Calculated properties

Ag2ZnPtS4 (P21/c) by r2SCAN+rVV10 => volume of the unit cell (32 atoms) 587.8 Å³
YCu4Ga2 (I4/mmm) by GGA-PBEsol => unit-cell volume (14 atoms) 201.4 Å³
cesium aluminate (I4_1/amd) by M06-SX => volume of the conventional unit cell (Z = 4) 266.9 Å³
Rb2AgNiF6 (Fm-3m) by SevenNet-0 (machine-learned potential) => conventional cell volume (Z = 4) 626.0 Å³
Al3PSb2 (Imm2) by GGA-PBEsol => volume of the conventional unit cell (Z = 2) 312.1 Å³
La3Pd4Sn4 (Immm) by r²SCAN => volume of the conventional unit cell 544.5 Å³, number of atoms in the cell 22
LiAgSn2Se4 (Fmm2) by r2SCAN+rVV10 => unit-cell volume (Z = 4) 827.8 Å³
B2CS (I-42d) by HSE => volume of the unit cell (16 atoms) 139.2 Å³, volume per atom 8.697 Å³
C18H4I4N4S4 (P-1) by PET-OMat-S+D3(BJ) (machine-learned potential) => cell volume (34 atoms) 526.7 Å³
Li2SiS3 (Cmc2_1) by r²SCAN => unit-cell volume (24 atoms) 469.4 Å³, volume per atom 19.56 Å³
TaNbO5 (Pmm2) by MACE-MPA-0 (machine-learned potential) (remark: doubtful) => unit cell volume (Z = 2) 181.4 Å³
FePd3Cu (Cmcm) by GGA-PBEsol => unit cell volume (20 atoms) 269.0 Å³
Zr2Pt3S2Se8 (P-3m1) by PBE+D3(BJ) => unit cell volume 322.0 Å³, number of atoms in the cell 15, volume per atom 21.46 Å³
Ti2AlC MAX phase (P63/mmc) by B3LYP => unit cell volume 112.3 Å³, number of atoms in the cell 8
MnVSi2 (P2_1) by GGA-PBEsol => conventional cell volume (8 atoms) 96.14 Å³, volume per atom 12.02 Å³
PbTaSbO6 (F-43m) by LDA+U => unit cell volume 482.0 Å³, number of formula units Z 4